First-principles data

Within r2SCAN, RaPbSi2O6 (space group Cmcm) (at 300 K) is found to have a median group velocity vg of the heat carriers of 2.2 km/s.